Calculations on MoBrCl3 (P-1, triclinic) with r²SCAN+U+rVV10 yield an energy above hull of 125 meV/atom and a density of 3.63 g/cm³. Calculations on Cs2Cu3ZrF12 (R-3m, rhombohedral) with r²SCAN yield an energy above hull of 3 meV/atom, a cohesive energy of 4.39 eV/atom and a density of 4.26 g/cm³. Calculations on C30H32N6NiO4P2S4 (P-1, triclinic) with r²SCAN+rVV10 yield an energy above hull of 262 meV/atom, a cohesive energy of 4.81 eV/atom and a density of 1.56 g/cm³. With r²SCAN+U, we obtain for Fe2Cr3O12 (Pbcn) an energy above hull of 0.0 meV/atom and a density of 3.06 g/cm³. Calculations on K2Sr3Br8 (C2/m, monoclinic) with r²SCAN+rVV10 yield an energy above hull of 66 meV/atom, a cohesive energy of 3.74 eV/atom and a density of 3.16 g/cm³. With r²SCAN+rVV10, we obtain for C22H20CoN6O10 (P-1, triclinic) an energy above hull of 177 meV/atom, a cohesive energy of 5.13 eV/atom and a density of 1.79 g/cm³. With r²SCAN, we obtain for Ba3Mg2Cu2P4 (P-3m1, trigonal) an energy above hull of 8 meV/atom, a cohesive energy of 3.80 eV/atom and a density of 4.45 g/cm³. Calculations on K3Sm(PO4)2 (P21/m, monoclinic) with r²SCAN (remark: 4f levels left out) yield an energy above hull of 0.0 meV/atom and a density of 3.84 g/cm³. With r²SCAN+rVV10, we obtain for Cs2DyTmSe4 (P2/m, monoclinic) (remark: 4f levels left out) an energy above hull of 2 meV/atom and a density of 6.05 g/cm³. Calculations on C13H14O7 (C2/c, monoclinic) with r²SCAN+rVV10 yield an energy above hull of 173 meV/atom, a cohesive energy of 4.98 eV/atom and a density of 1.59 g/cm³. With r²SCAN+rVV10, we obtain for C14H12ClNO2 (P-1, triclinic) an energy above hull of 234 meV/atom, a cohesive energy of 5.09 eV/atom and a density of 1.54 g/cm³. Calculations on C12H10Br2N2 (P21/c, monoclinic) with r²SCAN+rVV10 yield an energy above hull of 289 meV/atom, a cohesive energy of 4.95 eV/atom and a density of 2.03 g/cm³. Calculations on Na3Y2ScO6 (C2/m, monoclinic) with r²SCAN yield an energy above hull of 20 meV/atom, a cohesive energy of 5.76 eV/atom and a density of 4.10 g/cm³. Calculations on Cs2CdBr2F2 (I4/mmm, tetragonal) with r²SCAN+rVV10 yield an energy above hull of 36 meV/atom, a cohesive energy of 3.32 eV/atom and a density of 4.98 g/cm³. Calculations on KSmIn2Br6 (R3, rhombohedral) with r²SCAN+rVV10 (remark: 4f levels left out) yield an energy above hull of 69 meV/atom and a density of 4.09 g/cm³. With r²SCAN+rVV10, we obtain for KLiInBr3 (P21/m, monoclinic) an energy above hull of 47 meV/atom, a cohesive energy of 3.04 eV/atom and a density of 3.34 g/cm³. Calculations on CaAg2V4O12 (P4/nbm, tetragonal) with r²SCAN yield an energy above hull of 0.0 meV/atom, a cohesive energy of 5.52 eV/atom and a density of 4.07 g/cm³. Calculations on Cd(BrO3)2·2H2O (P212121, orthorhombic) with r²SCAN+rVV10 yield an energy above hull of 99 meV/atom, a cohesive energy of 2.99 eV/atom and a density of 3.95 g/cm³. With r²SCAN+rVV10, we obtain for CsPbPuCl6 (P1, triclinic) an energy above hull of 43 meV/atom, a cohesive energy of 3.82 eV/atom, a density of 4.76 g/cm³ and a formation energy with spin-orbit coupling of -2.056 eV/atom. With r²SCAN, we obtain for Ag3B5O9 (P212121) an energy above hull of 0.0 meV/atom, a cohesive energy of 5.79 eV/atom and a density of 4.96 g/cm³. With r²SCAN, we obtain for Mg3MoO6 (R-3) an energy above hull of 61 meV/atom, a cohesive energy of 5.40 eV/atom and a density of 4.07 g/cm³. With r²SCAN+rVV10, we obtain for BaGeSe3 (P21/c, monoclinic) an energy above hull of 0.0 meV/atom, a cohesive energy of 4.10 eV/atom and a density of 5.01 g/cm³. Experimentally, BaGeSe3 (orthorhombic) has a density of 4.93 g/cm³ (calculated from lattice parameters). With r²SCAN+rVV10, we obtain for C2H4N5NaO6 (C2/c, monoclinic) an energy above hull of 491 meV/atom, a cohesive energy of 4.24 eV/atom and a density of 1.87 g/cm³. Calculations on triplite manganese(II) phosphate fluoride with r²SCAN+U yield an energy above hull of 0.0 meV/atom and a density of 3.87 g/cm³.